DFT results

[PBEsol] Hg5S3Te2 (I-4m2): VRH shear modulus G = 14.14 GPa, aggregate Young's modulus Y (VRH) = 38.87 GPa, elastic tensor component C11 = 79.10 GPa, elastic tensor component C12 = 32.91 GPa, elastic tensor component C13 = 45.75 GPa, elastic tensor component C33 = 58.76 GPa